HSE06 + SOC predicts that an Al₀.₀₆₂₅Ga₀.₉₃₇₅P₀.₆₈₇₅Sb₀.₃₁₂₅/AlAs heterostructure, strained to GaAs (001) has a hole barrier from the first layer into the second of 0.755 eV, a computed first layer's gap of 1.461 eV and a computed second layer's gap of 1.971 eV.